| Formula | Symmetry | System | Functional | Frequency below which phonons contribute 50% of κL [cm-1] | Frequency below which phonons contribute 90% of κL [cm-1] |
|---|---|---|---|---|---|
| Mg3SbN | Pm-3m | at 600 K | DFT-r2SCAN | 86 | 286 |
| AgAsS | Pnma | for T = 300 K | DFT-r2SCAN | 39 | 109 |
| 2H-CuO2Y | P63/mmc | for T = 300 K | DFT-r2SCAN | 52 | 137 |
| CrMnS4Zn | Imma | for T = 600 K | DFT-r2SCAN | 52 | 140 |
| B2CaRh2 | Fddd | for T = 300 K | DFT-r2SCAN | 80 | 180 |
| AgGeO6Te | C2/c | for T = 600 K | DFT-r2SCAN | 65 | 198 |
| AlBa2H7 | C2/c | for T = 300 K | DFT-r2SCAN | 43 | 81 |
| InSe3Si | P-31m | for T = 600 K | r²SCAN+rVV10 | 30 | 76 |
| CuMgO2 | Cmme | for T = 600 K | DFT-r2SCAN | 101 | 313 |
| Sr2ZnSbP | P21/m | at 300 K | r²SCAN+rVV10 | 43 | 102 |
| B3Be2KO7 | C2/c | for T = 600 K | DFT-r2SCAN | 97 | 650 |
| AsCaFMgO4 | C2/c | for T = 300 K | DFT-r2SCAN | 106 | 377 |
| Mn2AlCr3Se8 | R-3m | at 300 K | DFT-r2SCAN | 48 | 111 |
| B4Mn | Pnnm | for T = 600 K | DFT-r2SCAN | 176 | 407 |
| HInO2 | Pmn21 | for T = 300 K | DFT-r2SCAN | 74 | 161 |
| 15R-CSi | R3m | for T = 300 K | DFT-r2SCAN | 179 | 362 |
| SZn | P3m1 | for T = 600 K | DFT-r2SCAN | 60 | 117 |
| Ge2SeTe | R3m | for T = 300 K | r²SCAN+rVV10 | 49 | 86 |
| ferroelectric P2S6Sn2 | - | for T = 300 K | r²SCAN+rVV10 | 24 | 63 |